Simulation summary

Rh3PtSn4 (space group Pm) by r2SCAN => L* value 79, redness (a*) 0.00, b* 6, chroma C* 6
monoclinic IO3RbU (space group P21/m) by r2SCAN+rVV10 => average Bader charge of Rb 0.88 e, average Bader charge of U 2.91 e, average Bader charge of O -1.06 e, average Bader charge of I -0.61 e
monoclinic MnO8P2 (space group C2/c) by r2SCAN+U => Curie-Weiss temperature θCW -15 K
monoclinic In6Se7 (space group P21/m) by HSE06 + SOC => intrinsic Seebeck coefficient along the least conductive principal axis at 300 K -168 μV/K, intrinsic Seebeck coefficient along the least conductive principal axis at 600 K -176 μV/K, intrinsic Seebeck coefficient along the least conductive principal axis at 900 K -214 μV/K
rhombohedral copper cyanide (space group R3m) by HSE06+D3 (remark: doubtful: it relaxed to a cell whose proportions differ from the given one's by over 8%) => calculated smallest valence-to-conduction band gap at the same k-point 4.420 eV, hole effective mass (harmonic mean over directions) 2.470 m_0, C11 8.39 GPa, C12 2.00 GPa, C13 5.51 GPa, C33 485.2 GPa
WFe6Al5 (space group Cmmm) by r2SCAN (remark: metallic, and in good metals electrons carry most of the heat) => Pugh ratio (K/G) 1.22, longitudinal elastic wave velocity (vl) 5.88 km/s, speed of sound (transverse waves) 3.68 km/s, average elastic wave velocity vm 4.06 km/s, θD 525 K, lower limit of lattice thermal conductivity 1.4 W/m-K
Cu2F5 (space group P-1) by r2SCAN => stiffness matrix element C11 50.9 GPa, stiffness matrix element C12 29.7 GPa, stiffness matrix element C13 39.5 GPa, stiffness matrix element C22 154 GPa, stiffness matrix element C23 43.4 GPa, stiffness matrix element C33 75.3 GPa
orthorhombic Al3Ga3Mg2 (space group Pmmm) by r2SCAN => EFG Vzz (Mg) 0.09 ×10²¹ V/m², quadrupole asymmetry parameter for magnesium 0.36, Mg quadrupolar coupling constant CQ (absolute value) 0.420 MHz, Mg NQR frequency ν_NQR (highest line) 0.123 MHz
cubic Au3Cu (space group Pm-3m) by mBEEF (remark: doubtful: the k-mesh, or the interpolation on it, may be too coarse) => average DOS within approximately ±0.2 eV of the Fermi level 0.309 states/eV per atom, average vF 8.304 10⁵ m/s
GaAlN2 (space group Pmmn), -2% biaxial strain in the (100) plane by PET-OMat-S+D3(BJ) (machine-learned potential) => strain energy Es 13.97 meV/atom, average in-plane normal stress (+ tensile, − compressive) -12.90 GPa
tetragonal In3Ir (space group P42/mnm), germanium substituting for indium (GeIn) (8-fold site), 1 out of 24 by PBEsol => average DOS within approximately ±0.4 eV of the Fermi level 0.330 states/eV per atom
Pa-3 PdAs2(110) on Cmcm KCuO2(110) by r2SCAN+rVV10 with HSE06 band edges (remark: this method failed a lab check: a barrier's change between two metals on one substrate) => Ec − EF at the interface 0.525 eV, EF − Ev at the interface 2.42 eV
cubic B6Na (space group Pm-3m) by r2SCAN => density 2.04 g cm⁻³, energy above the convex hull of competing phases 36 meV/atom, density of states at the Fermi level 0.15 per eV per atom; vs expt.: B6Na (phase not stated): density 2.12 g/cm³ (300 K, pycnometric)
trigonal CsNaPRb (space group P-3m1) by r2SCAN+rVV10 => energy above the convex hull 1 meV/atom, cohesive energy 1.95 eV per atom, density 3.21 g cm⁻³
rhombohedral Ba2SSe (space group R-3m), sulfur-on-selenium antisite (SSe) by DD-RSH-CAM => ε(2+/0) − Ev 0.15 eV, Ec − ε(2+/0) 3.44 eV
tetragonal tantalum digermanide (space group P4/nmm) by r2SCAN => shortest Ge–Ge bond length 2.51 Å, shortest Ta–Ge distance 2.73 Å
tetragonal Ag2SnY2 (space group P4/mbm) by PBEsol => compression modulus 79 GPa
triclinic FrCmCl4 (space group P-1) by r2SCAN+rVV10 => size of the spin moment μS per curium atom with spin-orbit interaction included 6.51 μ_B
Sr2MgPt2Sn3 (space group Cm), Bi substituting for Sn (site 3 of 3), 1 in 12 by HSE06 => average DOS within approximately ±0.4 eV of the Fermi level 0.323 states/eV per atom
monoclinic Ba2C4CaO12Sr (space group Pm) by PBEsol => formation energy -2.35 eV per atom
1T-niobium(IV) selenide by r2SCAN+rVV10 => interlayer sliding barrier 2.99 meV/Å^2, sliding barrier ΔE_slide (larger value if there are two inequivalent gaps) 2.99 meV/Å^2
tetragonal BeSe4Zn3 (space group I-42m), positive charge carriers (holes) by r2SCAN + SOC => maximum S²σ/τ at 300 K 7.2 ×10¹⁰ W/(m K² s), maximum S²σ/τ at 600 K 27 ×10¹⁰ W/(m K² s), maximum S²σ/τ at 900 K 54 ×10¹⁰ W/(m K² s)
tetragonal Pd4Sc3Y (space group P4/mmm) by r2SCAN => elastic shear modulus 36.4 GPa, E 98.6 GPa, ν 0.36, density 7.18 g cm⁻³, hydrostatic bulk modulus 114 GPa, elastic anisotropy index Aᵁ 0.01
monoclinic As2NaO7Y (space group C2) by r2SCAN => r2SCAN-calculated gap in the absence of spin-orbit effects 4.56 eV
C3H10N2O3 (space group P21/c) by r2SCAN+rVV10 => 2p-projected electron count per C site in the occupied bands 2.5, VBM-referenced center of mass of the occupied C 2p partial DOS -5.12 eV, 1s-projected electron count per H site in the occupied bands 0.5, VBM-referenced center of mass of the occupied H 1s partial DOS -5.98 eV, 2p-projected electron count per O site in the occupied bands 4.9, VBM-referenced center of mass of the occupied O 2p partial DOS -2.78 eV
tetragonal CuHf3Mn2 (space group P4/mmm) by r2SCAN => formation energy -0.06 eV per atom
Ba2Zn3Sb2O2 (space group I4/mmm) by r2SCAN => volume per atom 21.4 Å^3/atom
trigonal Au2CaGa2Sr (space group P-3m1) by optPBE-vdW => frequency of the lowest Γ-point optical mode (negative values denote imaginary frequencies) 56.26 1/cm
cubic AlMnPdRu (space group F-43m) by r2SCAN => real relative permittivity (n² − k²) at 633 nm 4.9, imaginary part of the dielectric constant at a wavelength of 633 nm 18
monoclinic zinc pyroarsenate (space group C2/c) by PBEsol => volume per atom 12.4 Å^3/atom
P63/mmc Sr(0001) on P63/mmc Nd(0001) by r2SCAN+rVV10 => work per unit area to separate the interface into two free surfaces 1.26 J m-2, shortest interfacial contact distance 3.66 Å, ΔΦ (Sr relative to Nd) -0.529 eV
Sc3Co2Ga4 (space group C2/m) by r2SCAN => calculated band gap 0.00 eV